DFT results

In experiments on GaTeCl (phase not stated), the density is 4.17 g/cm³.
Q: What does r²SCAN+rVV10 give for GaTeCl in Pnnm?
A: The energy above the convex hull is 0.0 meV per atom, the atomisation energy per atom is 3.16 eV atom⁻¹, the ρ_calc is 4.49 g cm⁻³ and the ΔEf with SOC is -0.872 eV atom⁻¹.